DFT results

We ran r2SCAN meta-GGA on tetragonal Cu4Zn4Ga [I4/mmm] and found that its resistivity times mean free path along worst axis is 8.58 ×10⁻¹⁶ Ω m².
We ran r2SCAN shifted to the HSE06 gap on orthorhombic CuInS2 [Pna21] and found that its refractive index at long wavelengths is 2.71, its electronic permittivity is 7.33, its refractive index at 589 nm is 2.80, its birefringence at long wavelengths is 0.061, its birefringence at 589 nm is 0.099 and its onset of direct absorption at 1 per μm is 1.24 eV. Experimentally, CuInS2 (I-42d) has an electronic permittivity of 6.3 (298 K, from refractive index squared) and a size of the birefringence of 0.0082 (ne < no). Experimentally, CuInS2 (chalcopyrite, I-42d) has a refractive index of 2.6.
When orthorhombic Ni14IrGa [Amm2] is calculated with r2SCAN with spin–orbit coupling, the magnetic anisotropy constant is 1.08 MJ/m³, the magnetic anisotropy energy is 0.079 meV per magnetic atom, the magnetic anisotropy field is 4.1 T, the magnetic hardness parameter is 1.74, the bound on the energy product is 89 kJ/m³ and the spin magnetisation is 0.67 T.
When monoclinic Y4Zn2In5 [P2/m] is calculated with r2SCAN meta-GGA, the interband ε2 (0.5 eV) is 75, the interband ε2 (0.75 eV) is 41, the interband ε2 (1 eV) is 27, the interband ε2 (1.25 eV) is 20, the interband ε2 (1.5 eV) is 18 and the interband ε2 (2 eV) is 19.
We ran r2SCAN meta-GGA on tetragonal ZnGa [P4/mmm] and found that its nearest neighbours (Zn–Ga) is 2.81 Å.
When rhombohedral Ti2AgAl3 [R-3m] is calculated with r2SCAN meta-GGA, the interband ε2 (0.5 eV) is 66, the interband ε2 (0.75 eV) is 42, the interband ε2 (1 eV) is 32, the interband ε2 (1.25 eV) is 27, the interband ε2 (1.5 eV) is 24 and the interband ε2 (2 eV) is 18.
When SrCaIr2 [Amm2] is calculated with r2SCAN meta-GGA, the quadrupole coupling size (Ca) is 2.15 MHz and the highest NQR line (Ca) is 0.453 MHz.
We ran r2SCAN meta-GGA on monoclinic CaLaGa3S7 [P21] and found that its powder d is 2.31 pm/V, its largest d with pump and harmonic polarised alike is 3.21 pm/V and its Miller ratio is 0.030 pm/V.